Ga<sub>2</sub>Al<sub>3</sub>P<sub>3</sub>As<sub>2</sub> (R3m), (0001)-plane biaxial strain: -1% by DFT-r2SCAN => lattice constant a 3.886 Å, lattice constant c 48.29 Å, density 3.653 g/cm³, mean distance to the nearest neighbour 2.381 Å, shortest distance from P to its first shell of neighbours 2.362 Å, longest distance from P to its first shell of neighbours 2.376 Å
SnZnSe2 (R3m), at 2 GPa by r2SCAN+D3(BJ) => lattice constant a 3.916 Å, lattice constant c 23.06 Å, density 5.563 g/cm³, mean distance to the nearest neighbour 2.526 Å, shortest distance from Zn to its first shell of neighbours 2.363 Å, longest distance from Zn to its first shell of neighbours 2.363 Å
anatase titanium(IV) oxide (I4<sub>1</sub>/amd), H on the O site (HO), x_H = 2.78% by DFT-r2SCAN => lattice constant a 3.787 Å, lattice constant c 9.537 Å, mean distance from the doped site to its 3 nearest neighbours 2.042 Å, change in volume per atom -0.023 %
germanium(IV) oxide (GeO<sub>2</sub>) (Ama2) by DFT-HSE06 => lattice constant a 8.648 Å, lattice constant b 9.063 Å, lattice constant c 5.138 Å, density 3.451 g/cm³ [lab value: GeO2 (phase not stated): density 4.25 g/cm³]